Simulation summary

At the r2SCAN+U shifted to the HSE06 gap level, Na4Ni5O10 (P-1) shows a computed excess of the optical onset over the energy gap of 0.05 eV, an absorption threshold for vertical transitions at α = 10 μm⁻¹ of 2.53 eV, an absorption coefficient at 589 nm from direct transitions of 5.0 per μm and an ideal solar conversion efficiency of a 0.5 micron thick PV cell without phonon-assisted absorption of 21.0 %.

At the r2SCAN shifted to the HSE06 gap level, pyrargyrite Ag3S3Sb shows a computed excess of the optical onset over the energy gap of 0.85 eV, an absorption threshold for vertical transitions at α = 10 μm⁻¹ of 2.81 eV, an absorption coefficient at 589 nm from direct transitions of 0.00 per μm and an ideal solar conversion efficiency of a 0.5 micron thick PV cell without phonon-assisted absorption of 8.4 %.

At the r2SCAN+rVV10 shifted to the HSE06 gap level, AgSbSr (P6_3/mmc) shows a computed excess of the optical onset over the energy gap of 0.59 eV, an absorption threshold for vertical transitions at α = 10 μm⁻¹ of 1.92 eV, an absorption coefficient at 589 nm from direct transitions of 14 per μm and an ideal solar conversion efficiency of a 0.5 micron thick PV cell without phonon-assisted absorption of 7.7 %.

At the r2SCAN+U shifted to the HSE06 gap level, MgTaV2O6 (P1) shows a computed excess of the optical onset over the energy gap of 0.11 eV, an absorption threshold for vertical transitions at α = 10 μm⁻¹ of 1.58 eV, an absorption coefficient at 589 nm from direct transitions of 0.00 per μm and an ideal solar conversion efficiency of a 0.5 micron thick PV cell without phonon-assisted absorption of 18.6 %.

At the r2SCAN+rVV10 shifted to the HSE06 gap level, Bi2CdLi2Mg (P-4m2) shows a computed excess of the optical onset over the energy gap of 0.15 eV, an absorption threshold for vertical transitions at α = 10 μm⁻¹ of 1.70 eV, an absorption coefficient at 589 nm from direct transitions of 36 per μm and an ideal solar conversion efficiency of a 0.5 micron thick PV cell without phonon-assisted absorption of 6.9 %.

At the r2SCAN+U shifted to the HSE06 gap level, KCoTeO6 (P312) shows a computed excess of the optical onset over the energy gap of 0.00 eV, an absorption threshold for vertical transitions at α = 10 μm⁻¹ of 2.63 eV, an absorption coefficient at 589 nm from direct transitions of 0.00 per μm and an ideal solar conversion efficiency of a 0.5 micron thick PV cell without phonon-assisted absorption of 18.9 %.

At the r2SCAN+U+rVV10 shifted to the HSE06 gap level, rhombohedral CrI3 shows a computed excess of the optical onset over the energy gap of 0.22 eV, an absorption threshold for vertical transitions at α = 10 μm⁻¹ of 2.22 eV, an absorption coefficient at 589 nm from direct transitions of 5.3 per μm and an ideal solar conversion efficiency of a 0.5 micron thick PV cell without phonon-assisted absorption of 19.7 %.

At the r2SCAN+rVV10 shifted to the HSE06 gap level, ClI2 (C2) shows a computed excess of the optical onset over the energy gap of 0.18 eV, an absorption threshold for vertical transitions at α = 10 μm⁻¹ of 2.58 eV, an absorption coefficient at 589 nm from direct transitions of 0.00 per μm and an ideal solar conversion efficiency of a 0.5 micron thick PV cell without phonon-assisted absorption of 12.6 %.

According to r2SCAN shifted to the HSE06 gap with spin–orbit coupling, Br6Li2SbTl (R-3) has a computed excess of the optical onset over the energy gap of 0.06 eV, an absorption threshold for vertical transitions at α = 10 μm⁻¹ of 3.18 eV, an absorption coefficient at 589 nm from direct transitions of 0.00 per μm and an ideal solar conversion efficiency of a 0.5 micron thick PV cell without phonon-assisted absorption of 9.6 %.

At the r2SCAN shifted to the HSE06 gap level, In2O6Zn3 (P2_1/m) shows a computed excess of the optical onset over the energy gap of 0.03 eV, an absorption threshold for vertical transitions at α = 10 μm⁻¹ of 3.59 eV, an absorption coefficient at 589 nm from direct transitions of 0.00 per μm and an ideal solar conversion efficiency of a 0.5 micron thick PV cell without phonon-assisted absorption of 13.0 %.

At the r2SCAN+rVV10 shifted to the HSE06 gap level, S2SnSr (Cm) shows a computed excess of the optical onset over the energy gap of 0.04 eV, an absorption threshold for vertical transitions at α = 10 μm⁻¹ of 1.79 eV, an absorption coefficient at 589 nm from direct transitions of 19 per μm and an ideal solar conversion efficiency of a 0.5 micron thick PV cell without phonon-assisted absorption of 25.8 %.

According to r2SCAN shifted to the HSE06 gap with spin–orbit coupling, BiCa3P (Pnma) has a computed excess of the optical onset over the energy gap of 0.13 eV, an absorption threshold for vertical transitions at α = 10 μm⁻¹ of 1.91 eV, an absorption coefficient at 589 nm from direct transitions of 22 per μm and an ideal solar conversion efficiency of a 0.5 micron thick PV cell without phonon-assisted absorption of 29.7 %.